Calculated properties

| crystal | symmetry | functional | remark | result |
|---|---|---|---|---|
| Mg₇Si₂O₈(OH)₆ | P6₃ | G0W0 with the Bethe-Salpeter equation (from r2SCAN) | estimated for the indirect exciton, with the direct one at 7.64 eV | theoretical optical band gap (G0W0-BSE) 7.52 eV |
| CsAcO₂ | R3̄m | G0W0 with the Bethe-Salpeter equation (from r2SCAN) | - | theoretical optical band gap (G0W0-BSE) 4.02 eV; G0W0-BSE energy of the first direct exciton 4.02 eV; theoretical Eb of the optical-gap exciton 0.38 eV |